Compound	Space group	Case	Functional	Remark	Result
4H-silicon carbide	-	Cl-Ti pair (Cl_{C}–Ti_{Si})	HSE	-	transition level ε(0/-) measured from the VBM 2.97 eV; transition level ε(0/-) measured down from the CBM 0.17 eV
sphene (calcium titanium silicate)	C2/c	Ti-site vacancy (V_{Ti})	HSE	-	transition level ε(+/-) measured from the VBM 2.04 eV; transition level ε(+/-) measured down from the CBM 2.65 eV
Zn₃BeTe₄	I4̄2m	Al replacing Be (Al_{Be})	r2SCAN+rVV10 with HSE06 band edges	-	transition level ε(+/-) measured from the VBM 2.23 eV; transition level ε(+/-) measured down from the CBM 0.55 eV
AgCd₂InS₄	I4̄2m	Y replacing Cd (Y_{Cd})	r2SCAN+rVV10 with HSE06 band edges	-	transition level ε(+/0) measured from the VBM 1.74 eV; transition level ε(+/0) measured down from the CBM 0.02 eV
Ga2GeO5	Cmcm	F on O's site, site 8f at 0 0.31 0.59	HSE	-	transition level ε(+/0) measured from the VBM 4.53 eV; transition level ε(+/0) measured down from the CBM 0.02 eV
AsS₂	P2₁	Cl replacing S (Cl_{S}), 2a site at (0.32, 0.51, 0.44)	r2SCAN+rVV10 with HSE06 band edges	-	transition level ε(+/-) measured from the VBM 1.11 eV; transition level ε(+/-) measured down from the CBM 0.95 eV
AgMg₂AlTe₄	I4̄2m	Mg-on-Ag antisite defect (Mg_{Ag})	HSE	further charges may be stable	transition level ε(+/0) measured from the VBM 2.64 eV; transition level ε(+/0) measured down from the CBM 0.04 eV
Nb₂P₄O₁₅	P2₁	O-site vacancy (V_{O}), 2a site at (0.48, 0.77, 0.72)	DD-RSH-CAM	further charges may be stable	transition level ε(2+/+) measured from the VBM 4.40 eV; transition level ε(2+/+) measured down from the CBM 3.50 eV; transition level ε(+/0) measured from the VBM 6.44 eV; transition level ε(+/0) measured down from the CBM 1.45 eV
chalcopyrite CuGaTe2	I-42d	interstitial H	DD-RSH-CAM	-	transition level ε(+/-) measured from the VBM 0.67 eV; transition level ε(+/-) measured down from the CBM 1.06 eV
AgAlTeSe	I2₁2₁2₁	Si replacing Al (Si_{Al})	DD-RSH-CAM	further charges may be stable	transition level ε(+/-) measured from the VBM 2.07 eV; transition level ε(+/-) measured down from the CBM 0.44 eV
AgZn2GaSe4	I-42m	Ga vacancy	HSE	further charges may be stable	transition level ε(+/0) measured from the VBM 0.74 eV; transition level ε(+/0) measured down from the CBM 1.09 eV; transition level ε(-/2-) measured from the VBM 1.16 eV
TlVO(SO₄)₂	P2₁2₁2₁	Cl replacing O (Cl_{O}), 4a site at (0.21, 0.23, 0.62)	HSE	further charges may be stable	transition level ε(+/0) measured from the VBM 1.59 eV; transition level ε(+/0) measured down from the CBM 1.13 eV
chalcopyrite zinc tin nitride	-	N-site vacancy (V_{N})	DD-RSH-CAM	-	transition level ε(+/0) measured from the VBM 1.25 eV; transition level ε(+/0) measured down from the CBM 0.00 eV
Sn₅(BF₄)F₉	P2₁/c	H interstitial (Hᵢ)	HSE	-	transition level ε(+/-) measured from the VBM 2.88 eV; transition level ε(+/-) measured down from the CBM 2.04 eV
PtSiSb	Pbca	Si-site vacancy (V_{Si})	r2SCAN with HSE06 band edges	-	transition level ε(0/-) measured from the VBM 0.33 eV; transition level ε(0/-) measured down from the CBM 0.05 eV
InSe3	P1	I on Se's site, site 1a at 0.56 0.9 0.86	HSE	-	transition level ε(+/-) measured from the VBM 1.02 eV; transition level ε(+/-) measured down from the CBM 0.38 eV